Calculated properties

DFT-r2SCAN predicts that La2Ir5B4 (space group Fmmm) (remark: metallic, and in good metals electrons carry most of the heat) has a Pugh's ductility index (B/G) of 1.82, a compressional wave velocity of 5.32 km s⁻¹, a shear wave velocity of 2.99 km s⁻¹, a Debye velocity of 3.33 km s⁻¹, a Debye temperature of 407 K and a minimum lattice contribution to the thermal conductivity of 1.1 W m-1 K-1.